Calculations on BaMgSb₂Sr in Cmc2₁, #36 with r2SCAN and r2SCAN+rVV10 (remark: signs depend on the cell's orientation) yield an EO coefficient r33 of 1.86 pm/V, an EO coefficient r23 of -1.72 pm/V, an EO coefficient r42 of -1.17 pm/V, an EO coefficient r13 of -0.86 pm/V and an EO coefficient r51 of 0.26 pm/V.
With DFT (r2SCAN), we obtain for Ge₂O₇Sr₂Zn melilite (remark: signs depend on the cell's orientation) an EO coefficient r41 of 0.84 pm/V and an EO coefficient r63 of 0.02 pm/V.
Calculations on ordered Cd₀.₅Zn₀.₅Se in Cm, #8 with r2SCAN and r2SCAN+rVV10 (remark: signs depend on the cell's orientation) yield an EO coefficient r51 of -1.34 pm/V, an EO coefficient r62 of 1.32 pm/V, an EO coefficient r21 of 1.29 pm/V and an EO coefficient r13 of -1.25 pm/V.
Calculations on ordered MgTe₀.₂Se₀.₈ in I4̄m2, #119 with r2SCAN and r2SCAN+rVV10 (remark: signs depend on the cell's orientation) yield an EO coefficient r13 of 0.30 pm/V and an EO coefficient r51 of 0.27 pm/V.
With DFT (r2SCAN), we obtain for La₄O₉Sr₃ in Cc, #9 (remark: signs depend on the cell's orientation) an EO coefficient r42 of 0.26 pm/V, an EO coefficient r23 of 0.09 pm/V, an EO coefficient r53 of -0.09 pm/V and an EO coefficient r51 of -0.07 pm/V.
With DFT (r2SCAN), we obtain for Ba5HfN4F2 in Amm2 (remark: signs depend on the cell's orientation) an EO coefficient r42 of 12.4 pm/V, an EO coefficient r23 of 10.4 pm/V, an EO coefficient r51 of -6.75 pm/V, an EO coefficient r33 of -4.25 pm/V and an EO coefficient r13 of -3.97 pm/V.
Calculations on Ba₃Ga₃NbO₁₄Si₂ in P321, #150 with DFT (r2SCAN) (remark: signs depend on the cell's orientation) yield an EO coefficient r11 of 1.11 pm/V and an EO coefficient r41 of 0.22 pm/V.
Calculations on AsBePSn in Cc, #9 with DFT (r2SCAN) (remark: signs depend on the cell's orientation) yield an EO coefficient r62 of 0.10 pm/V, an EO coefficient r31 of 0.09 pm/V, an EO coefficient r33 of 0.06 pm/V and an EO coefficient r21 of 0.04 pm/V.
With r2SCAN and r2SCAN+rVV10, we obtain for Au₂BaS₃SeSi in P1, #1 (remark: signs depend on the cell's orientation) an EO coefficient r31 of -6.20 pm/V, an EO coefficient r21 of 5.48 pm/V, an EO coefficient r53 of -1.38 pm/V, an EO coefficient r62 of 1.17 pm/V, an EO coefficient r33 of 0.56 pm/V and an EO coefficient r32 of 0.44 pm/V.